compound, symmetry, functional, result
Sn3Si2, Imm2, r²SCAN, unit cell volume 566.6 Å³; number of formula units Z 4
Ge, -, optB86b-vdW, unit cell volume (8 atoms) 191.5 Å³; volume per atom 23.94 Å³
AlNi4Zn3, Im-3m, r²SCAN, unit cell volume (16 atoms) 185.9 Å³
Ca4TeSI2, P2/m, LDA, unit cell volume (8 atoms) 225.1 Å³
Zr2AlC, R-3m, r²SCAN, "unit cell volume (hexagonal axes, Z = 3) 207.6 Å³"
HgK2SnTe4, I-42m, HSEsol, unit cell volume (16 atoms) 535.5 Å³; volume per atom 33.47 Å³
Na2PbTc, Pbcm, r²SCAN, unit cell volume 2063 Å³; number of atoms in the cell 80
AsFe3Mo2, P6_3/mmc, r²SCAN, unit cell volume 158.0 Å³; number of formula units Z 2; volume per atom 13.17 Å³